Computed values

crystal & symmetry & system & lab value & method & remark & formation energy from the elements [eV/atom] \\
\hline
Al$_5$P$_4$As & I$\bar{4}$m2, No. 119 & - & - & revTPSS & - & -0.6 \\
La$_2$Rh$_4$AuSn$_3$ & P$\bar{4}$m2, No. 115 & - & - & r²SCAN & - & -0.7 \\
KMn$_5$Ge$_3$ & P4/nmm, No. 129 & - & - & r²SCAN & - & -0.1 \\
RbNa$_2$CaPd$_6$B$_2$ & P6/mmm, No. 191 & - & - & r²SCAN & - & -0.4 \\
TlPmSiS$_4$ & P2$_1$/m, No. 11 & - & - & r²SCAN+rVV10 & - & -1.4 \\
Sc$_6$Te$_5$S & C2/m, No. 12 & - & - & r²SCAN & - & -1.5 \\
Eu(CH$_3$ON)$_2$(HCO$_2$)$_3$ & C2, No. 5 & - & - & r²SCAN & - & -1.0 \\
Pt$_5$Li & P4/mmm, No. 123 & - & - & MS1 & - & -0.1 \\
Hf3Nb2N5 & C2/m & - & - & PET-OMAD-S (machine-learned potential) & - & -1.7 \\
EuRuB4 & Pbam & - & - & r²SCAN & - & -0.5 \\
YPdGa6 & P4/mmm & - & - & r²SCAN & - & -0.5 \\
PbCuAsO$_4$ & P$\bar{1}$, No. 2 & - & - & r²SCANh & - & -1.2 \\
Zr$_4$FeGa & P4/mcc, No. 124 & - & - & PBEsol & - & -0.3 \\
Ag2TeF6 & P42/mnm & - & - & r²SCAN+rVV10 & - & -1.7 \\
AgPF$_6$ (silver hexafluorophosphate) & Fm$\bar{3}$m, No. 225 & - & - & PET-MAD-S 1.6 (machine-learned potential) & - & -2.4 \\
Cr$_3$Se$_4$ & P$\bar{3}$m1, No. 164 & - & - & r²SCAN+rVV10 & - & -0.8 \\
Mg2Ga2Ti2O9 & P-3c1 & no spin & - & HSE06 & - & -2.6 \\
Y$_5$Sb$_4$As & I4/mmm, No. 139 & - & - & r²SCAN+rVV10 & - & -1.5 \\
TlAc(SeO3)2 & R-3 & - & - & r²SCAN & - & -1.7 \\
Sr$_5$PbS$_6$ & P$\bar{3}$1m, No. 162 & - & - & HSE06 & - & -1.9 \\
K$_3$OI & Pm$\bar{3}$m, No. 221 & - & - & HSE06 & - & -1.3 \\
MgMn8V3W4O24 & R3 & - & - & r²SCAN+U & - & -2.2 \\
SrHfPt & P4/nmm, No. 129 & - & - & LDA & - & -0.7 \\
AlSBr & Pmn2$_1$, No. 31 & - & - & BEEF-vdW & - & -1.2 \\
KBaNbS$_4$ & Pnma, No. 62 & - & - & r²SCAN+rVV10 & - & -1.7 \\
LaAgRuO$_4$ & Pmc2$_1$, No. 26 & - & - & r²SCAN & - & -1.9 \\
rock-salt YSb & Fm-3m & - & formation enthalpy = -53 kcal/mol (NaCl type) & BLYP & - & -1.2 \\
LiICl$_2$ & R$\bar{3}$m, No. 166 & - & - & PBEsol & doubtful: it relaxed to a cell whose proportions differ from the given one's by over 8% & -0.9 \\
Y$_3$Cu & Pnma, No. 62 & - & - & r²SCAN & - & -0.1 \\
SrAg$_4$Ga$_2$ & Cmmm, No. 65 & - & - & r²SCAN & - & -0.2 \\
Cd$_2$Ga$_3$P$_3$Se$_2$ & Cmc2$_1$, No. 36 & - & - & r²SCAN+rVV10 & - & -0.6 \\
K2Li4Ac2BiSb3 & Cm & - & - & PBEsol & - & -0.8 \\